Computed values

Crystal  Symmetry  Functional  Formation enthalpy [eV per atom]
LaAgMg5  P4/mmm  WC  -0.07